Computed values

Compound & Space group & Theory & Remark & Result \\
\hline
orthorhombic SrPb & No. 63 & PET-MAD-S 1.6 (machine-learned potential) & - & unit-cell volume 294.2 Å³; number of formula units Z 4 \\
triclinic Sr3Sn4Se7 & No. 1 & r2SCAN+rVV10 & - & unit-cell volume (42 atoms) 1217 Å³ \\
orthorhombic Ti2PdPtGeSi & No. 25 & PBE & - & unit-cell volume (Z = 1) 104.2 Å³ \\
tetragonal LaCu2Ge2 & No. 129 & r2SCAN & - & unit-cell volume 181.1 Å³; number of formula units Z 2 \\
hexagonal Hf3AsS3 & No. 176 & r2SCAN & - & unit-cell volume (14 atoms) 322.4 Å³ \\
tetragonal LaZnSbSe & No. 129 & SevenNet-l3i5 (machine-learned potential) & doubtful: it relaxed to a cell whose proportions differ from the given one's by over 8% & unit-cell volume (Z = 2) 206.5 Å³ \\
orthorhombic Sr2HfPbO6 & No. 25 & MACE-MPA-0 (machine-learned potential) & - & unit-cell volume 150.8 Å³; number of atoms in the cell 10 \\
orthorhombic Mn3Nb2Ru3 & No. 65 & PET-OMat-S (machine-learned potential) & - & unit-cell volume (Z = 2) 232.2 Å³ \\
DyPt3B & P4mm & r2SCAN & - & unit-cell volume 78.75 Å³; number of formula units Z 1 \\
hexagonal ZrNi6Si4 & No. 187 & BEEF-vdW & - & unit-cell volume 136.7 Å³; number of atoms in the cell 11 \\
rhombohedral GaO(OH) & No. 160 & r2SCAN+rVV10 & - & unit-cell volume (hexagonal axes, 12 atoms) 104.4 Å³ \\
rhombohedral CaCu4P2 & No. 166 & r2SCAN & - & unit-cell volume (hexagonal axes) 309.0 Å³; number of formula units Z 3 \\
monoclinic ordered Sn0.5Si0.5O2 & No. 5 & MACE-MPA-0+D3(BJ) (machine-learned potential) & - & unit-cell volume 429.1 Å³; number of atoms in the cell 24; volume per atom 17.88 Å³ \\
tetragonal La2Rh4GaAs3 & No. 115 & r2SCAN & - & unit-cell volume 185.3 Å³; number of atoms in the cell 10 \\
cubic Ni2GaO4 & No. 227 & PBEsol & - & unit-cell volume (Z = 8) 545.4 Å³ \\
BC2N & P2221 & PBEsol & - & unit-cell volume (8 atoms) 46.67 Å³ \\
monoclinic V3Se4 & No. 12 & r2SCAN & not the ground state; doubtful: it relaxed to a cell whose proportions differ from the given one's by over 8% & unit-cell volume 276.3 Å³; number of formula units Z 2 \\
B2 ScRh & No. 221 & optB88-vdW & - & unit-cell volume 33.28 Å³; number of formula units Z 1 \\
cubic Li2PdAl & No. 216 & SCAN & - & unit-cell volume 219.1 Å³; number of atoms in the cell 16 \\
FeBr2 & C2/m & r2SCAN+rVV10 & not the ground state & unit-cell volume (6 atoms) 150.1 Å³ \\
monoclinic Cd(IO3)2 & No. 4 & r2SCAN+rVV10 & - & unit-cell volume 267.8 Å³; number of formula units Z 2 \\
tetragonal Tl2Al & No. 139 & PET-OMat-S (machine-learned potential) & - & unit-cell volume (Z = 2) 162.8 Å³; volume per atom 27.14 Å³ \\
orthorhombic Hg4PTe2Br & No. 25 & PET-MAD-S 1.6 (machine-learned potential) & - & unit-cell volume 266.3 Å³; number of atoms in the cell 8 \\
tetragonal YAg2 & No. 139 & r2SCAN & - & unit-cell volume 127.3 Å³; number of atoms in the cell 6; volume per atom 21.22 Å³ \\